Formula & Symmetry & Method & Frequency of the highest polar LO mode [cm-1] \\
\hline
Sr$_{2}$MnAs$_{2}$ & Cmc2$_{1}$ & r2SCAN+rVV10 and HSE06 & 245 \\